DFT results

[r2SCAN meta-GGA] LaAuO3 (P21/m, no. 11), evaluated at temperature T = 300 K: lattice thermal conductivity κL in the a direction = 8.0 W/m·K, κL along b = 14 W/m·K, lattice thermal conductivity κl in the c direction = 10 W/m·K